Simulation summary

* CaO6SnSrZr (P4/mmm): rigid-ion Morse (force field) volume of the conventional unit cell (Z = 2) 274.8 Å³
* CoIr12Ru2 (I4/m): DFT (PBEsol) unit-cell volume (Z = 2) 412.3 Å³
* BiSbTe3 (R3m): HSE06+D3 conventional cell volume (hexagonal axes, Z = 3) 470.9 Å³
* Co3Fe2MnNi2 (Pmmm): PET-OMat-S (machine-learned potential) conventional cell volume (8 atoms) 89.06 Å³